Calculated properties

formula	symmetry	method	volume of the conventional unit cell [Å³]	number of atoms in the cell
BaCaPt	Pnma	r2SCAN	368.8	12